Calculated properties

compound  symmetry  functional  energy width ΔE of the transparent range above the lowest plasmon resonance [eV]  hyperbolic bandwidth [eV]  C*$_{ab}$  L*  a* value  color coordinate b*
Ba$_{7}$Bi$_{8}$O$_{24}$  Pm-3m  DFT-r2SCAN  0.57  0.00  21  31  -10  -19
LiLa$_{3}$Se$_{4}$  Cmmm  r²SCAN+rVV10  0.00  0.00  4  45  -3  2
Sn4S5  I4/m  r²SCAN+rVV10  0.00  0.00  9  69  -5  -8
La$_{4}$IrO$_{7}$  C2/m  DFT-r2SCAN  0.67  1.19  3  46  -2  -3